Within optB88-vdW, L12 yttrium trialuminide is found to have a unit cell volume of 77.68 Å³, a number of formula units Z of 1 and a volume per atom of 19.42 Å³. Within r2SCAN, trippkeite (copper(II) metaarsenite) is found to have a unit cell volume of 418.9 Å³, a number of formula units Z of 4 and a volume per atom of 14.96 Å³. antifluorite magnesium plumbide was studied in rVV10, where its unit cell volume (Z = 4) equals 336.0 Å³ and its volume per atom equals 28.00 Å³. NaO2H [P21] was studied in HSE06, where its unit cell volume equals 80.64 Å³ and its number of atoms in the cell equals 8. Sn4C3Ge [Amm2, #38] was studied in SCAN, where its unit cell volume equals 305.3 Å³ and its number of atoms in the cell equals 16. Within r2SCAN, Na2ZrO6 [P-62m, #189] is found to have a unit cell volume (9 atoms) of 125.3 Å³. BaGeZr2O6 [Pmm2] was studied in PBE, where its unit cell volume (10 atoms) equals 149.2 Å³ and its volume per atom equals 14.92 Å³. TaYPbO6 [P2/c, #13] was studied in r2SCAN, where its unit cell volume equals 460.1 Å³ and its number of formula units Z equals 4. Hf3ZrO8 [P-4m2] was studied in SevenNet-l3i5 (machine-learned potential), where its unit cell volume equals 136.6 Å³ and its number of formula units Z equals 1. Within r2SCAN+rVV10, RaSrSF2 [P4/nmm] is found to have a unit cell volume (Z = 2) of 227.1 Å³. ZrBi8Lu7O32 [I222, #23] was studied in B3LYP, where its unit cell volume (Z = 2) equals 1241 Å³. Within PBEsol, Pb3SnTi2O9 [Cmmm] is found to have a unit cell volume (Z = 2) of 376.7 Å³ and a volume per atom of 12.56 Å³. WTiNbSi6 [P2, #3] was studied in PBEsol, where its unit cell volume equals 124.1 Å³ and its number of formula units Z equals 1. Within r2SCAN+rVV10, Cs2TiCl6 [Fm-3m] is found to have a unit cell volume (36 atoms) of 1045 Å³ and a volume per atom of 29.04 Å³. Within r2SCAN, Lu6In2S7O5 [P1] is found to have a unit cell volume of 387.9 Å³ and a number of atoms in the cell of 20. Within MACE-MPA-0 (machine-learned potential), Ge5Si [Imm2, #44] is found to have a unit cell volume (12 atoms) of 273.2 Å³.